DFT results

compound; symmetry; lab value; functional; total spin magnetisation (μ₀M_spin) [T]
TiMn3Pt12; No. 123; -; r2SCAN + SOC; 0.68
Fe2NiPt; No. 119; Fe2NiPt (L1_0, P4/mmm): saturation magnetisation = 1.66 T (film on MgO, nominal 25 at.% Ni, SQUID magnetometry); r2SCAN + SOC; 1.68